triclinic Cl2FGa in P-1, triclinic by r²SCAN+rVV10 => total magnetic moment per atom 0.00 μB per atom
tetragonal Ga2MgY2 in P4/mbm, tetragonal by DFT (PBEsol) => total magnetic moment per atom 0.00 μB per atom
hexagonal H2InRuTh in P63/mmc, hexagonal by DFT (PBEsol) => total magnetic moment per atom 0.00 μB per atom
rhombohedral Pd4Zr3 in R-3, rhombohedral by r²SCAN+rVV10 => total magnetic moment per atom 0.00 μB per atom
monoclinic Cd7In3Rb3Sb13Tl in Cm, monoclinic by r²SCAN+rVV10 => total magnetic moment per atom 0.00 μB per atom
tetragonal CaFe2Si2 in I4/mmm, tetragonal, -1% strain applied along the [001] axis by PBEsol+SOC => total magnetic moment per atom 0.24 μB per atom
monoclinic F6HNp in C2/m, monoclinic by r²SCAN+rVV10 => total magnetic moment per atom 0.25 μB per atom
monoclinic FeMg18O27Zn8 in C2/m, monoclinic by r2SCAN meta-GGA (remark: the magnetic order is undecided) => total magnetic moment per atom 0.07 μB per atom